Task: estimate the r²SCAN result for cubic Laves phase Ir₂Eu.
Answer: unit-cell volume (Z = 8) 441.6 Å³

Q: What does LDA give for GaBAs₂ (space group P4̄m2)?
A: The unit cell volume (4 atoms) is 70.04 Å³.

Task: estimate the GGA-PBEsol result for VTiTaN₃ (space group P3).
Answer: unit cell volume 121.5 Å³ and number of atoms in the cell 12

Task: estimate the LDA result for In4O3 (space group P21/m).
Answer: unit cell volume 228.8 Å³, number of atoms in the cell 14 and volume per atom 16.35 Å³

Task: estimate the PET-OMat-S (machine-learned potential) result for half-Heusler PdScSb.
Answer: unit cell volume 259.7 Å³ and number of formula units Z 4

Task: estimate the r²SCAN+rVV10 result for CsSiCl2F3 (space group R3).
Answer: unit cell volume (hexagonal axes, Z = 6) 985.7 Å³

Q: What does AM05 give for GaAgHf₂ (space group Fm3̄m)?
A: The cell volume (16 atoms) is 292.5 Å³ and the volume per atom is 18.28 Å³.

Q: What does r²SCAN give for In₄B₂P₅Sb (space group P3m1)?
A: The volume of the unit cell is 266.8 Å³ and the number of formula units Z is 1.

Task: estimate the r²SCAN+U+rVV10 result for CoCsCl₄ (space group P2₁/c).
Answer: volume of the unit cell 326.4 Å³, number of atoms in the cell 12 and volume per atom 27.20 Å³

Q: What does r²SCAN give for Ta₄Hf (space group C2/m)?
A: The unit cell volume (10 atoms) is 187.8 Å³.

Task: estimate the GGA-PBE result for Mg₃SSe₂ (space group I4̄m2).
Answer: volume of the conventional unit cell 306.6 Å³ and number of formula units Z 2

Task: estimate the r²SCAN+D3(BJ)-ATM result for TaVGe (space group Pnma).
Answer: cell volume V (Z = 4) 180.0 Å³

Q: What does PET-OMat-S (machine-learned potential) give for AlGa₄InP₆ (space group Cm)?
A: The volume of the conventional unit cell (Z = 2) is 522.0 Å³.

Q: What does SOGGA give for Pt₃NiNb₄Si₈ (space group I4̄2m)?
A: The cell volume V is 463.6 Å³ and the number of formula units Z is 2.

Q: What does GGA-PBE give for Bi₂Ag₄Ca (space group R3̄m)?
A: The unit cell volume (hexagonal axes) is 500.4 Å³ and the number of atoms in the cell is 21.

Q: What does GGA-PBE give for hexagonal InN?
A: The cell volume V is 64.26 Å³, the number of atoms in the cell is 4 and the volume per atom is 16.06 Å³.

Q: What does r²SCAN give for Ni2RhZn2 (space group C2/m)?
A: The unit cell volume (10 atoms) is 121.6 Å³.

Q: What does GGA-PBEsol give for InFeSc₂ (space group P4/mmm)?
A: The unit cell volume is 72.35 Å³ and the number of atoms in the cell is 4.

Q: What does r²SCAN give for NiAs-type ScTe?
A: The volume of the unit cell (4 atoms) is 103.0 Å³.

Q: What does r²SCAN+D4 give for TeSe₃ (space group R3̄c)?
A: The unit cell volume (hexagonal axes, Z = 6) is 590.8 Å³.

Task: estimate the r²SCAN result for Ir₂NbZrSr (space group I4̄m2).
Answer: unit cell volume (Z = 2) 221.1 Å³

Task: estimate the LDA result for ScI₃ (space group R3̄).
Answer: unit cell volume (hexagonal axes, 24 atoms) 834.0 Å³

Task: estimate the GGA-PBEsol result for GaY₂ScN₄ (space group Cmmm).
Answer: cell volume V 202.7 Å³, number of formula units Z 2 and volume per atom 12.67 Å³

Q: What does r²SCAN give for In₄Sc₂O₉ (space group P3̄c1)?
A: The volume of the unit cell is 372.3 Å³ and the number of formula units Z is 2.